Simulation summary

1. MoNi4Rh (F-43m): r2SCAN + SOC spin magnetisation 0.28 T
2. Be3 Hg1 S2 Se2 (Pmm2, No. 25): r2SCAN meta-GGA longest distance from Se to its first shell of neighbours 2.248 Å
3. zinc-blende CdTe (F-43m), Na on Cd's site next to a vacancy of Cd: HSE06 hybrid DFT binding energy (positive if they attract) (Na_Cd(-1) + v_Cd(0) + h⁺ → Na_Cd–v_Cd(0)) 0.66 eV, binding energy (positive if they attract) (Na_Cd(-1) + v_Cd(0) → Na_Cd–v_Cd(-1)) 0.52 eV, binding energy (positive if they attract) (Na_Cd(-1) + v_Cd(-2) → Na_Cd–v_Cd(-3)) -0.62 eV
4. Hf2TiCrN4 (Pmm2), +1.6% biaxial strain in the (100) plane, other dimensions held: HSE06 hybrid DFT magnetic moment 0.38 μB per atom
5. Hf1 Ir4 Sc2 Ti1 (Pmm2, No. 25): r2SCAN meta-GGA theoretical band gap 0.00 eV
6. TiAl3-type VPd3, -1% biaxial strain in the (001) plane: HISS theoretical band gap 0.00 eV
7. Co2Pt2Ni3 (R-3m), -1.2% uniaxial strain along [1-100]: GGA-PBEsol density of states within about 0.2 eV of the Fermi level 1.268 states/eV per atom, spin polarisation near the Fermi level -72.66 %, largest spin moment on one atom 1.812 μB, energy relative to the unstrained cell 1.821 meV/atom, uniaxial stress, positive in tension -4.169 GPa
8. Ga1 Si3 Zr5 (P6_3/mcm, No. 193): r2SCAN meta-GGA resistivity times mean free path along worst axis 32.9 ×10⁻¹⁶ Ω m²
9. Cu1 Mg2 Pd5 (Pbam, No. 55): r2SCAN meta-GGA formation energy -0.47 eV per atom
10. C16H16ClMnN2O3 (P2_1, No. 4): r2SCAN+rVV10 volume 9.6 Å³ per atom
11. As1 Mn1 O8 Y2 (I-4m2, No. 119), at 600 K: r2SCAN+U lattice thermal conductivity 5.1 W/(m K), isotopically pure lattice thermal conductivity 5.1 W/(m K), lattice thermal conductivity in 100 nm grains 4.1 W/(m K), lattice thermal diffusivity 1.8 mm²/s, isochoric heat capacity 2.88 MJ/(m³ K), heat capacity weighted anharmonic linewidth percent of frequency 3.4
12. KCaRhCl6 (P-31c): r2SCAN+rVV10 formation energy -1.83 eV per atom
13. Au2 Co1 Sn1 (F-43m, No. 216): HSE06 hybrid DFT density of states within about 0.2 eV of the Fermi level 0.187 states/eV per atom, spin polarisation near the Fermi level -3.12 %, largest spin moment on one atom 2.026 μB
14. a-In2O3-ZnO-GeO2 (molar ratio 62.6:21.1:16.3): r2SCAN+rVV10 (remark: a learned potential made the glass) electronic dielectric constant 4.34, static dielectric constant 15.6
15. CuMnAs(001) on top of TiAlN2(001) [rock salt (100)]: r2SCAN+rVV10 work of separation 2.45 J/m², shortest distance across 2.39 Å, contact potential 2.30 eV
16. In3AsSe3 (Cm), electrons: HSE06 + SOC Seebeck coefficient at 600 K (doping 1e+18 per cm³) -314 μV/K, Seebeck coefficient at 600 K (doping 1e+19 per cm³) -139 μV/K, Seebeck coefficient at 600 K (doping 1e+20 per cm³) -45 μV/K
17. C3 Nb1 Zr2 (Pnma, No. 62): r2SCAN meta-GGA shear modulus 192 GPa, Young's modulus 461 GPa, Poisson ratio 0.20, density 6.95 g/cm³, hydrostatic bulk modulus 257 GPa, universal anisotropy index 0.03
18. Cs2 O1 S2 Sn1 (C2/m, No. 12): r2SCAN+rVV10 shifted to the HSE06 gap refractive index at 589 nm (along b) 1.81, refractive index at 589 nm (at 59° from c) 1.93, refractive index at 589 nm (at 18° from a) 2.06
19. ScSb(100) on top of SiC2N4(100): r2SCAN+rVV10 (remark: this method failed a lab check: work of separation) work of separation 0.14 J/m²
20. O5 V2 (C2/m, No. 12), Cl substitutional on O (Cl(O)), site 4i at 0.15 0 0.48: r2SCAN+rVV10 with HSE06 band edges (remark: further charges may be stable) zero phonon line (hole capture at charge 0) 2.67 eV, relaxation energy (hole capture at charge 0) 0.37 eV, mean phonon energy (hole capture at charge 0) 89 meV, lower bound on the Huang Rhys factor (hole capture at charge 0) 4.1, classical barrier to nonradiative capture (hole capture at charge 0) 3.63 eV, emission peak if radiative (hole capture at charge 0) 2.30 eV
21. Cu3 Si1 (Fm-3m, No. 225): r2SCAN meta-GGA wavelength (dip in reflectance) 710 nm, reflectance (dip in reflectance) 20 %
22. Mg3 P2 (C2/m, No. 12): GGA-PBEsol hole mass (harmonic mean over directions) 0.469 m_e
23. Cl1 I2 Zr1 (Amm2, No. 38): HSE06 hybrid DFT theoretical band gap 0.74 eV
24. Ca5 Mg1 Te6 (C2/m, No. 12), vacant Mg site (Va(Mg)), in the growth that favours it most: r2SCAN+rVV10 with HSE06 band edges formation energy with Fermi level at valence band top (charge +2) 1.88 eV, formation energy with Fermi level at valence band top (charge -1) 2.24 eV, formation energy with Fermi level at valence band top (charge -2) 2.64 eV
25. Ba2 Ga1 Sc1 Se5 (Cmc2_1, No. 36), at 600 K: r2SCAN+rVV10 lattice thermal conductivity (a) 1.8 W/(m K), lattice thermal conductivity (b) 0.56 W/(m K), lattice thermal conductivity (c) 0.74 W/(m K)
26. Ba2 Cu3 O5 (Cmmm, No. 65): r2SCAN meta-GGA formation energy -1.62 eV per atom
27. Ag2 S2 Sr1 (I4_1/amd, No. 141), -2% uniaxial strain along [110]: GGA-PBEsol volume 22.7 Å³ per atom
28. Sc5Mg2Pd2Pt (P4/mbm): r2SCAN meta-GGA electrons per atom (filled shells, Sc 3d) 1.9, band centre from the Fermi level (filled shells, Sc 3d) -1.81 eV, electrons per atom (filled shells, Pd 4d) 9.3, band centre from the Fermi level (filled shells, Pd 4d) -3.86 eV, electrons per atom (filled shells, Pt 5d) 9.0, band centre from the Fermi level (filled shells, Pt 5d) -3.90 eV
29. Cs2 O6 Pu1 Rb2 (C2/m, No. 12): r2SCAN meta-GGA volume 23.3 Å³ per atom
30. Fe1 Ir1 Ru1 Ti1 (F-43m, No. 216): r2SCAN meta-GGA electrons per atom (filled shells, Ti 3d) 2.8, band centre from the Fermi level (filled shells, Ti 3d) -2.89 eV, electrons per atom (filled shells, Fe 3d) 6.4, band centre from the Fermi level (filled shells, Fe 3d) -4.10 eV, electrons per atom (filled shells, Ru 4d) 7.5, band centre from the Fermi level (filled shells, Ru 4d) -2.76 eV
31. Cs1 F7 La1 Lu1 (Amm2, No. 38): SevenNet-0 (machine-learned potential) formation energy -3.87 eV per atom
32. NaFe3O5 (Pnnm): HSE06 hybrid DFT sizes of the largest moments within atomic spheres (Fe) 4.00 μB, sizes of the largest moments within atomic spheres (O) 0.20 μB